Calculated properties

[GGA-PBEsol] TiWO5 in Pmc21, no. 26: volume of the unit cell (Z = 2) = 222.3 Å³
[HSE] CoMn in P-3m1, no. 164 (remark: doubtful): unit cell volume = 160.0 Å³, number of atoms in the cell = 12